Calculated properties

compound, space group, system, method, result, experiment
YNiZnSi2, No. 119, -, PBEsol+DMFT, Sommerfeld coefficient γ 2.795 mJ/(mol K²), -
EuPa2O6, No. 164, -, DFT-r2SCAN, energy above the convex hull 13 meV/atom; cohesion energy 7.42 eV atom⁻¹; DOS(E_F) 0.64 per eV per atom; band value of the electronic specific heat coefficient 13.50 mJ/(mol K²); D_calc 9.56 g/cm³; SOC-corrected formation energy -3.887 eV atom⁻¹, -
VCr2Fe, No. 216, -, DFT-r2SCAN, energy above the convex hull 118 meV/atom; cohesion energy 4.01 eV atom⁻¹; DOS(E_F) 0.45 per eV per atom; band value of the electronic specific heat coefficient 4.24 mJ/(mol K²); D_calc 6.74 g/cm³, -
V6RhSi, No. 200, -, DFT-PBEsol, min. optical phonon freq. at Γ (imag. as negative) 167.6 1/cm; orientation-averaged linear thermal expansion coefficient α_L(300 K) 7.192 ppm/K; Grüneisen constant γ at 300 K 1.597; constant-pressure heat capacity at 300 K 188.08 J/(mol K); S_298.15 205.84 J/(mol K), -
Hf2AlC MAX phase, -, element: Al, "r²SCAN, harmonic", r2SCAN ratio of the top to the bottom of the first phonon gap (1 if gapless) 1.53; zero-point energy (r2SCAN) 50.6 meV/atom; phonon entropy at 298 K calculated with r2SCAN 105.2 J/(mol K); aluminum phonon band centre ω_av (r2SCAN) 207 1/cm; mean force constant of Al (r2SCAN) 78 N/m; r2SCAN rms vibrational amplitude of Al per Cartesian direction at 0 K 0.0594 Å, -
ZnIn2TeSe3, No. 1, -, r²SCAN+rVV10, vibrational entropy S_vib at T = 50 K 48.3 J/(mol K); vibrational entropy S_vib at T = 100 K 117.6 J/(mol K); vibrational entropy S_vib at T = 200 K 218.4 J/(mol K); vibrational entropy S_vib at T = 298 K 283.5 J/(mol K); vibrational entropy S_vib at T = 600 K 403.2 J/(mol K); vibrational entropy S_vib at T = 1000 K 492.1 J/(mol K), -
MoRh, No. 65, -, PBEsol+DMFT, Sommerfeld coefficient γ 5.226 mJ/(mol K²), -
NiAuSn2, No. 11, -, PBEsol+DMFT, Sommerfeld coefficient γ 3.304 mJ/(mol K²), -
Ir4NiCu, No. 156, -, PBEsol+DMFT, Sommerfeld coefficient γ 21.000 mJ/(mol K²), -
silver gallium selenide (AgGaSe2), No. 115, -, r²SCAN+rVV10, vibrational entropy S_vib at T = 50 K 32.8 J/(mol K); vibrational entropy S_vib at T = 100 K 71.2 J/(mol K); vibrational entropy S_vib at T = 200 K 127.6 J/(mol K); vibrational entropy S_vib at T = 298 K 164.8 J/(mol K); vibrational entropy S_vib at T = 600 K 232.8 J/(mol K); vibrational entropy S_vib at T = 1000 K 283.6 J/(mol K), "AgGaSe2 (I-42d): standard entropy = 159.6 J/(mol K) (298 K, EMF)"
YScZn3, No. 12, -, DFT-r2SCAN, energy above the convex hull 89 meV/atom; cohesion energy 2.86 eV atom⁻¹; DOS(E_F) 0.39 per eV per atom; band value of the electronic specific heat coefficient 4.65 mJ/(mol K²); D_calc 5.60 g/cm³, -
V2MoPt, No. 123, -, DFT-r2SCAN, energy above the convex hull 116 meV/atom; cohesion energy 5.47 eV atom⁻¹; DOS(E_F) 0.89 per eV per atom; band value of the electronic specific heat coefficient 8.36 mJ/(mol K²); D_calc 11.33 g/cm³; SOC-corrected formation energy -0.309 eV atom⁻¹, -
ordered Ni5Ga1.5Al1.5, No. 6, -, DFT-r2SCAN, energy above the convex hull 1 meV/atom; cohesion energy 4.58 eV atom⁻¹; DOS(E_F) 0.47 per eV per atom; band value of the electronic specific heat coefficient 8.88 mJ/(mol K²); D_calc 7.98 g/cm³, -
Ba4Mg(CN2)4F2, No. 14, -, DFT-r2SCAN, C_v(50 K) 87 J/(mol K); C_v(100 K) 196 J/(mol K); C_v(200 K) 300 J/(mol K); C_v(298 K) 348 J/(mol K); C_v(600 K) 408 J/(mol K); C_v(1000 K) 441 J/(mol K), -
Sc5Si3, No. 140, -, DFT-r2SCAN, energy above the convex hull 52 meV/atom; cohesion energy 5.03 eV atom⁻¹; DOS(E_F) 0.74 per eV per atom; band value of the electronic specific heat coefficient 13.92 mJ/(mol K²); D_calc 3.34 g/cm³, Sc5Si3 (P63/mcm): density = 3.299 g/cm³ (X-ray)
Nb3ZnN, No. 63, -, DFT-r2SCAN, energy above the convex hull 60 meV/atom; cohesion energy 5.78 eV atom⁻¹; DOS(E_F) 0.44 per eV per atom; band value of the electronic specific heat coefficient 5.15 mJ/(mol K²); D_calc 8.24 g/cm³, -
BaAg2GeSe4, No. 23, -, r²SCAN+rVV10, vibrational entropy S_vib at T = 50 K 72.0 J/(mol K); vibrational entropy S_vib at T = 100 K 159.2 J/(mol K); vibrational entropy S_vib at T = 200 K 276.8 J/(mol K); vibrational entropy S_vib at T = 298 K 352.0 J/(mol K); vibrational entropy S_vib at T = 600 K 488.8 J/(mol K); vibrational entropy S_vib at T = 1000 K 590.4 J/(mol K), -
W4Nb, No. 2, -, PBEsol+DMFT, Sommerfeld coefficient γ 4.450 mJ/(mol K²), -
SrTm2O4, No. 62, -, harmonic phonons in HSE06 (as a correction to r²SCAN's), "lattice vibrational entropy at 298 K from HSE06 harmonic phonons 167.3 J/(mol K); HSE06 harmonic constant-volume heat capacity C_V at 298 K 145.6 J/(mol K); ω_upper/ω_lower of the lowest phonon gap (HSE06, 1 if none) 1.04; HSE06 highest zone-center phonon frequency without the non-analytical correction 628 1/cm; HSE06 most negative phonon frequency (0 if no imaginary modes) 0 1/cm; lowest HSE06 optical phonon frequency at Γ (negative if imaginary) 57 1/cm", -
TiTa2GeC4, No. 160, -, PBEsol+DMFT, Sommerfeld coefficient γ 2.864 mJ/(mol K²), -
BaZnAl2, No. 166, -, DFT-r2SCAN, energy above the convex hull 85 meV/atom; cohesion energy 2.88 eV atom⁻¹; DOS(E_F) 0.58 per eV per atom; band value of the electronic specific heat coefficient 5.48 mJ/(mol K²); D_calc 4.07 g/cm³, -
Ru2Al2Co, R3m, -, PBEsol+DMFT, Sommerfeld coefficient γ 16.725 mJ/(mol K²), -
ScAu4Zn2Al, R-3m, -, DFT-r2SCAN, energy above the convex hull 74 meV/atom; cohesion energy 3.48 eV atom⁻¹; DOS(E_F) 0.34 per eV per atom; band value of the electronic specific heat coefficient 6.40 mJ/(mol K²); D_calc 12.28 g/cm³; SOC-corrected formation energy -0.467 eV atom⁻¹, -
ordered BaAu3In0.5Al0.5, No. 12, -, DFT-r2SCAN, energy above the convex hull 74 meV/atom; cohesion energy 3.66 eV atom⁻¹; DOS(E_F) 0.36 per eV per atom; band value of the electronic specific heat coefficient 4.25 mJ/(mol K²); D_calc 10.22 g/cm³; SOC-corrected formation energy -0.597 eV atom⁻¹, -